First-principles data

Task: estimate the r²SCAN+D3(BJ) result for C4H5N3Se5 [P-1, No. 2].
Answer: cell volume V (34 atoms) 538.2 Å³ and volume per atom 15.83 Å³

Task: estimate the PBEsol result for CsRbGeCl3Br [Amm2, No. 38].
Answer: cell volume V (28 atoms) 921.1 Å³

Task: estimate the r2SCAN result for PtZnAl4 [I41/amd].
Answer: cell volume V (Z = 4) 411.8 Å³ and volume per atom 17.16 Å³

Q: What does PBEsol give for HfPdSi [Pnma, No. 62]?
A: The cell volume V (12 atoms) is 188.8 Å³.